First-principles data

r²SCAN gives MgZn2N2 (P-3m1) a Cv (T = 50 K) of 19.0 J/(mol K), a Cv (T = 100 K) of 48.0 J/(mol K), a Cv (T = 200 K) of 85.0 J/(mol K), a Cv (T = 298 K) of 102.0 J/(mol K), a Cv (T = 600 K) of 118.0 J/(mol K) and a Cv (T = 1000 K) of 122.0 J/(mol K). r²SCAN predicts that CdMg5S6 (C2/m) has a Cv (T = 50 K) of 47 J/(mol K), a Cv (T = 100 K) of 151 J/(mol K), a Cv (T = 200 K) of 245 J/(mol K), a Cv (T = 298 K) of 272 J/(mol K), a Cv (T = 600 K) of 293 J/(mol K) and a Cv (T = 1000 K) of 296 J/(mol K). r²SCAN predicts that C3Na2O2 (C2/c) has a Cv (T = 50 K) of 25.2 J/(mol K), a Cv (T = 100 K) of 67.9 J/(mol K), a Cv (T = 200 K) of 105.0 J/(mol K), a Cv (T = 298 K) of 121.8 J/(mol K), a Cv (T = 600 K) of 147.7 J/(mol K) and a Cv (T = 1000 K) of 161.7 J/(mol K). r²SCAN gives CuO6SrTe (P312) a Cv (T = 50 K) of 27.9 J/(mol K), a Cv (T = 100 K) of 70.2 J/(mol K), a Cv (T = 200 K) of 133.2 J/(mol K), a Cv (T = 298 K) of 169.2 J/(mol K), a Cv (T = 600 K) of 207.0 J/(mol K) and a Cv (T = 1000 K) of 217.8 J/(mol K).